Calculated properties

At the HSE06+D3 level, C2BiO3 [No. 12] (biaxially strained by -0.8% in the (100) plane) shows a lattice parameter a of 10.19 angstrom, a lattice parameter b of 7.845 angstrom, a c lattice constant of 4.277 angstrom, a calculated density of 5.494 g/cm^3, an average nearest-neighbor distance ⟨d_NN⟩ of 1.535 angstrom and a min. Bi–1NN distance of 2.106 angstrom.
According to r²SCAN, V2SiMoC4 [No. 156] (biaxially strained by -0.5% in the (0001) plane) has a lattice parameter a of 3.130 angstrom, a c lattice constant of 10.76 angstrom, a calculated density of 4.986 g/cm^3, an average nearest-neighbor distance ⟨d_NN⟩ of 1.914 angstrom, a min. V–1NN distance of 1.888 angstrom and a maximum distance from V to its first-shell neighbors of 2.031 angstrom.